Simulation summary

NiRh2 (space group No. 71) / r²SCAN / electron-phonon coupling parameter: 0.410 / electron mean free path λ (300 K): 4.361 nm